r²SCAN predicts that AgPtK5O2 (space group P4/mmm) has a cell volume V of 260.7 Å³ and a number of atoms in the cell of 9.

GGA-PBEsol predicts that YCu4Ag (space group F-43m) has a unit cell volume of 348.0 Å³, a number of atoms in the cell of 24 and a volume per atom of 14.50 Å³.